Computed values

At the r²SCAN+rVV10 level, monoclinic CdAg2SiTe3S [Cm, #8] shows an elastic constant (C44) of 17.9 GPa, an elastic constant (C55) of 20.5 GPa, an elastic constant (C66) of 9.1 GPa, an elastic constant (C15) of 0.0 GPa, an elastic constant (C25) of 1.2 GPa and an elastic constant (C35) of 0.4 GPa.